Computed values

AuN2Te (P-1) by LDA => volume of the conventional unit cell (Z = 2) 190.3 Å³
LaZn3Si2 (P6/mmm, no. 191) by SevenNet-l3i5 (machine-learned potential) => unit cell volume (Z = 1) 110.8 Å³
MoW3O8F8 (Imm2, no. 44) by r²SCAN+rVV10 => cell volume V 495.0 Å³, number of atoms in the cell 40
Ge4Si (Imma) by PBEsol => cell volume V (20 atoms) 443.2 Å³, volume per atom 22.16 Å³
YCuRh2C (P4/mmm, no. 123) by r²SCAN+D3(BJ)-ATM => volume of the unit cell (5 atoms) 70.34 Å³, volume per atom 14.07 Å³
MnRuIrGa (R3m, no. 160) by r2SCAN => unit cell volume (hexagonal axes) 162.4 Å³, number of atoms in the cell 12, volume per atom 13.53 Å³
Cs2Mg3O4 (Ibam) by HSE06 => unit cell volume (Z = 4) 635.4 Å³
Cu4C4N4Se3S (R3m, no. 160) by PET-OMat-S (machine-learned potential) => cell volume (hexagonal axes) 934.7 Å³, number of formula units Z 3
MgRu2Se5 (Cmc21, no. 36) by r²SCAN+rVV10 => volume of the conventional unit cell 604.8 Å³, number of atoms in the cell 32, volume per atom 18.90 Å³
Mg4Ni2PdCu (C2/m, no. 12) by r2SCAN => cell volume V 233.8 Å³, number of atoms in the cell 16
TiTa2Nb3N6 (P3m1, no. 156) by r²SCAN+D3(BJ) => volume of the unit cell 126.4 Å³, number of formula units Z 1, volume per atom 10.54 Å³
ordered Hf0.25Zr0.75Al (Cm, no. 8) by SG4 => unit cell volume (16 atoms) 305.2 Å³